r2SCAN+rVV10 predicts that Cl6 F2 Ir1 (space group P21/c) has a hole DOS mass m$_{dh}$ of 5.9 mₑ, a hole effective density of states (Nv) at 300 K of 3.6e+20 cm^-3 and an energy separation to the next valence band of the same spin of 0.00 eV.
r2SCAN+U+rVV10 predicts that InFe$_{2}$I$_{6}$Cl$_{2}$ (space group P1) has a hole DOS mass m$_{dh}$ of 2.0 mₑ, a hole effective density of states (Nv) at 300 K of 7.2e+19 cm^-3 and an energy separation to the next valence band of the same spin of 0.31 eV.